formula; symmetry; system; theory; work function [eV]
PdTi5; #65; (100) slab, 8.7 Å thick; vdW-DF-cx; 4.30
Al3NbTi2; #65; (100) slab, 9.9 Å thick; hybrid DFT (HSE06); 4.08